First-principles data

When F-43m BP (110) covered by P-43m Cu₃TaS₄ (110) is calculated with r2SCAN+rVV10, the closest atomic contact across the interface is 1.96 Å.

When CaSi₆N₈ in Imm2 is calculated with r²SCAN, the average volume per atom is 11.7 Å³/atom.

We ran r2SCAN+rVV10 on the (0001) facet of CaBi₂O₄ in R-3m (outermost layer Bi, subsurface O) and found that its work of cleavage is 18.0 meV/Å^2 and its direction-averaged surface stress (tensile positive) is 0.1 N/m.

When BaAu₂Ge₂ in I4/mmm is calculated with r²SCAN, the EFG Vzz (Ba) is 4.79 ×10²¹ V/m², the Ba-site field-gradient asymmetry parameter is 0.00, the Ba quadrupolar coupling constant CQ (absolute value) is 27.4 MHz, the max. NQR freq. (Ba) is 13.7 MHz, the EFG Vzz (Ge) is -9.01 ×10²¹ V/m² and the Ge-site field-gradient asymmetry parameter is 0.00.

When K₂ZrAs₂O₆ in P-3m1 is calculated with r²SCAN, the energy above the convex hull is 21 meV/atom, the crystal binding energy relative to isolated atoms is 4.96 eV per atom and the D_calc is 3.54 g/cm^3.

When MnFeSi in P3m1 is calculated with r²SCAN, the B0 is 178 GPa.

We ran r²SCAN on Sc₄RuIn₃ in P4/mmm and found that its ⟨V_Bader⟩(Sc) is 12.5 Å^3, its ⟨V_Bader⟩(Ru) is 25.9 Å^3 and its ⟨V_Bader⟩(In) is 30.2 Å^3.

We ran r²SCAN on Ti₅TaC₆ in C2/m and found that its elastic stiffness constant C44 is 212 GPa, its elastic stiffness constant C55 is 211 GPa, its elastic stiffness constant C66 is 208 GPa, its elastic stiffness constant C15 is -3.8 GPa, its elastic stiffness constant C25 is 4.8 GPa and its elastic stiffness constant C35 is -0.1 GPa.

We ran r²SCAN on Y₅GeSe₄ in I4/m and found that its (ρλ)_max (worst transport axis) is 17.8 ×10⁻¹⁶ Ω m².

When Sc₂ZrZn₆ in P6/mmm is calculated with r²SCAN, the shear modulus μ is 65.0 GPa, the modulus of elasticity is 159 GPa, the Poisson ratio (ν) is 0.22, the D_calc is 6.20 g/cm^3, the incompressibility K is 93.0 GPa and the universal anisotropy factor AU is 0.23.

We ran r2SCAN with the coupling to phonons on TbCoSi₂ in Cmcm and found that its linear specific heat coefficient γel (r2SCAN, incl. any SOC correction) is 5.91 mJ/(mol K²).

We ran r²SCAN on ScAu₄ in I4/m and found that its average Bader charge of Sc is 1.72 e and its average Bader charge of Au is -0.43 e.